AgZn2GaS4 (space group No. 39) by HSE06 → energy per atom referenced to the I-42m atomic arrangement 23.08 meV per atom